Simulation summary

r2SCAN meta-GGA predicts that the Ca-Cd-Cu compound Ca2Cd3Cu2 (No. 12) has a unit cell volume of 304.5 Å³, a number of atoms in the cell of 14 and a volume per atom of 21.75 Å³.
r2SCAN meta-GGA gives the Na-Pd-Zn compound NaPdZn (No. 63) a conventional cell volume (24 atoms) of 418.8 Å³.
DFT (PBE) predicts that BiSbSeTe2 (Imm2) has a unit cell volume of 636.3 Å³ and a number of atoms in the cell of 20.
r2SCAN+U gives Cs4Mn3V4O15 (R3) a unit cell volume (hexagonal axes, 78 atoms) of 1487 Å³.
r2SCAN meta-GGA gives the Ta-W compound Ta3W5 (No. 229) a volume of the unit cell of 265.3 Å³, a number of formula units Z of 2 and a volume per atom of 16.58 Å³.
r2SCAN+D3(BJ) gives rhombohedral Se (R-3) a volume of the conventional unit cell (hexagonal axes, 18 atoms) of 491.1 Å³.
r2SCAN+D3(BJ) predicts that potassium thallium tantalum selenide (KTl2TaSe4) (No. 121) has a unit-cell volume of 493.9 Å³ and a number of atoms in the cell of 16.
r2SCAN+rVV10 gives potassium palladium telluride (KPd3Te3) (No. 71) a unit-cell volume of 742.8 Å³, a number of atoms in the cell of 28 and a volume per atom of 26.53 Å³.
DFT (PBEsol) predicts that GaAl3P3Sb (No. 160) has a cell volume (hexagonal axes) of 535.7 Å³, a number of formula units Z of 3 and a volume per atom of 22.32 Å³.
r2SCAN meta-GGA predicts that Ti3IrGa2 (P4/mmm) has a volume of the unit cell of 92.34 Å³ and a number of atoms in the cell of 6.
mBEEF gives In2AlBSb4 (No. 38) a cell volume V (16 atoms) of 461.5 Å³.
r2SCAN meta-GGA predicts that the La-Ga compound La5Ga (No. 12) has a cell volume V (Z = 2) of 414.0 Å³.